First-principles data

Compound  Symmetry  Method  Result
zirconium dichloride  P6₃/mmc  HSE06+D3  unit cell volume 122.3 Å³; number of formula units Z 2
C54 TiGe2  Fddd  PET-MAD-S 1.6 (machine-learned potential)  unit cell volume 382.4 Å³; number of atoms in the cell 24
Na3AsS4  Pmn21  PET-OMAD-S (machine-learned potential)  unit cell volume 431.9 Å³; number of atoms in the cell 16
Nd(SeO₃)Cl  Pnma  DFT-r2SCAN  unit cell volume (Z = 8) 815.5 Å³
Mg₂ScWO₆  R3  DFT-r2SCAN  unit cell volume (hexagonal axes) 326.3 Å³; number of atoms in the cell 30
BaTiAs₂O₈  C2/m  DFT-HSE06  unit cell volume 360.3 Å³; number of atoms in the cell 24
AgInAsCl  P3m1  r2SCAN+rVV10  unit cell volume (4 atoms) 110.4 Å³
Ni₂Ge₃O₈  C2/m  rigid-ion Morse (force field)  unit cell volume 271.2 Å³; number of atoms in the cell 26